Crystal & Symmetry & Theory & Volume of the conventional unit cell [Å³] & Number of formula units Z \\
\hline
Ga2 Ge1 Mg1 N4 & Pm, no. 6 & PBEsol & 92.73 & 1 \\
As1 K1 O4 Tl2 & I4̄2m, no. 121 & LDA & 292.7 & 2 \\